DFT results

Formula	Space group	System	experiment	Method	Remark	Result
Al (100)/BiCuS2 (001) junction	-	-	-	r2SCAN+rVV10	this method failed a lab check: work of separation	work of interfacial separation 0.968 J/m^2
Fr2TlFeO4	#82	-	-	r2SCAN+U	-	hull distance 32 meV per atom; volumetric mass density 7.55 g cm⁻³; spin-orbit-corrected formation energy per atom -1.370 eV atom⁻¹
C2A	#55	-	Ca2Al2O5 (phase not stated): formation enthalpy -704 kcal/mol (298 K)	DFT-r2SCAN	-	formation energy per atom -3.24 eV atom⁻¹
Cu5Zn2Al (100)	#139	3.7 Å slab	-	DFT-PBEsol	-	calculated bandgap energy 0.00 eV
Ca2VO4	#122	NSP calculation	-	SCAN+rVV10	-	energy relative to the ferromagnetically initialized configuration 474.0 meV per V atom
Li2MnGeCl6	R3	-	-	r2SCAN+U	-	density-of-states mass of conduction electrons 6.2 m_e; effective density of states at the conduction band edge at room temperature 3.9e+20 cm^-3; spacing of the two lowest conduction bands in the spin channel of the CBM 0.04 eV; hole mass 2.1 m_e; m*_DOS,h 2.0 m_e; valence band effective density of states Nv at room temperature 6.9e+19 cm^-3
IrCu3Zn4	Pmma	-	-	DFT-r2SCAN	-	mean Ir Bader volume 19.1 Å³; mean Cu Bader volume 12.3 Å³; mean Zn Bader volume 11.6 Å³
InGeSbSe4	#160	[11-20], [0001] shear strain component = +6.75%	-	r2SCAN+rVV10	-	lowest Γ-point phonon frequency excluding acoustic modes (imaginary reported as negative) 26.43 cm-1
AgCu4(AsO4)3	C2/c	-	-	DFT-r2SCAN	-	C46 8.1 GPa
BaCuAlGe2	#119	-	-	DFT-r2SCAN	-	electric field gradient (EFG) Vzz at germanium nuclei 10.8 ×10²¹ V/m²; electric field gradient asymmetry η at the germanium nucleus 0.35; absolute value of eQV_zz/h at the germanium nucleus 51.4 MHz; Ge NQR frequency ν_NQR (highest line) 8.48 MHz
HgZn2S3	#43	point defect Zn_i	-	r2SCAN with HSE06 band edges	-	unpaired-electron count n_unp at a net charge of +2 0.00; unpaired-electron count n_unp at a net charge of +1 1; unpaired-electron count n_unp at a net charge of 0 0.00
FeAsSe	#4	-	-	r2SCAN shifted to the HSE06 gap	-	calculated optical absorption onset relative to Eg 0.11 eV; optical absorption edge at 10 μm⁻¹ (direct transitions only) 1.84 eV; direct absorption coefficient at 589 nm 15 per μm; maximum theoretical PV efficiency for a 0.5-micrometer-thick absorber (direct absorption only) 26.2 %